Calculated properties

1. triclinic ZrTiSi4 (space group #2), +4.5% shear strain between [100] and [010]: DFT-r2SCAN avg. NN distance r_NN 2.504 Å, minimum first-shell distance around Si 2.371 Å, longest Si–neighbour distance in the first coordination sphere 2.949 Å
2. Ga2Sc3N5 (space group C2/m), on the lattice of Ga2Al3N5: DFT-HSE06 avg. NN distance r_NN 2.020 Å, Sc-site bond length averaged over the 6 nearest neighbours 2.069 Å
3. rhombohedral Y5Lu3Sb8 (space group #166), on the lattice of Y5Sc3Sb8: DFT-r2SCAN avg. NN distance r_NN 3.035 Å, Lu-site bond length averaged over the 6 nearest neighbours 3.024 Å
4. monoclinic BaCaCu8P4 (space group #12), +1.5% biaxial strain in the (100) plane, other dimensions held: DFT-r2SCAN avg. NN distance r_NN 2.433 Å, minimum first-shell distance around Ba 3.325 Å, longest Ba–neighbour distance in the first coordination sphere 3.585 Å
5. orthorhombic TaPt2 (space group #63), +1.5% uniaxial strain along [100], other dimensions held: DFT-PBEsol avg. NN distance r_NN 2.713 Å, minimum first-shell distance around Pt 2.713 Å, longest Pt–neighbour distance in the first coordination sphere 3.128 Å
6. MgCuF4 (space group P21/c): DFT-r2SCAN (remark: doubtful: two programs disagree under PBEsol) avg. NN distance r_NN 1.928 Å, lattice parameter a 5.438 Å, Cu-site bond length averaged over the 4 nearest neighbours 1.935 Å
7. orthorhombic SnSiO4 (space group #65), -4.5% biaxial strain in the (001) plane, other dimensions held: DFT-r2SCAN avg. NN distance r_NN 1.777 Å, minimum first-shell distance around Sn 1.972 Å, longest Sn–neighbour distance in the first coordination sphere 1.976 Å
8. cubic Mn2CoAl (space group #216), +1% uniaxial strain along [001], other dimensions held: DFT-r2SCAN avg. NN distance r_NN 2.566 Å, minimum first-shell distance around Al 2.566 Å, longest Al–neighbour distance in the first coordination sphere 2.566 Å
9. hexagonal Y3CuSnS7 (space group #173), +3% biaxial strain in the (0001) plane, other dimensions held: DFT-r2SCAN avg. NN distance r_NN 2.435 Å, minimum first-shell distance around Cu 2.231 Å, longest Cu–neighbour distance in the first coordination sphere 2.231 Å
10. monoclinic Sc5SnTe5 (010) surface (space group #12), 8.7 Å film: DFT-r2SCAN avg. NN distance r_NN 2.860 Å, height difference between the highest and lowest nuclei in the film 6.817 Å, minimum nearest-neighbour distance 2.764 Å
11. orthorhombic Zr2InN (001) surface (space group #63), 4.6 Å film: DFT-r2SCAN avg. NN distance r_NN 2.422 Å, height difference between the highest and lowest nuclei in the film 2.709 Å, minimum nearest-neighbour distance 2.212 Å
12. Ag2Cu5Al (space group I4/mmm), on the lattice of Ag2Zn5Al: DFT-r2SCAN avg. NN distance r_NN 2.772 Å, Cu-site bond length averaged over the 12 nearest neighbours 2.775 Å
13. triclinic MnV2S4 (space group #2), on the lattice of MnCr2S4: DFT-PBEsol avg. NN distance r_NN 2.360 Å, V-site bond length averaged over the 6 nearest neighbours 2.408 Å
14. tetragonal Mg8Cu2AlZn (space group #89), +1% uniaxial strain along [001], other dimensions held: DFT-r2SCAN avg. NN distance r_NN 2.712 Å, minimum first-shell distance around Mg 2.769 Å, longest Mg–neighbour distance in the first coordination sphere 3.565 Å
15. NbW2CN2 (space group Amm2), -3% uniaxial strain along [100], other dimensions held: DFT-r2SCAN avg. NN distance r_NN 2.168 Å, minimum first-shell distance around N 2.166 Å, longest N–neighbour distance in the first coordination sphere 2.206 Å
16. VW (space group Fd-3m), (110) surface, 8.7 Å film: DFT-r2SCAN avg. NN distance r_NN 2.600 Å, height difference between the highest and lowest nuclei in the film 6.407 Å, minimum nearest-neighbour distance 2.593 Å